Simulation summary

Y<sub>5</sub>Zn<sub>2</sub>Te<sub>2</sub> (Cmce, #64) by r²SCAN => bandwidth of the spin-wave dispersion 147 meV
EuTl3 (Pm-3m) by r2SCAN+U => bandwidth of the spin-wave dispersion 3.1 meV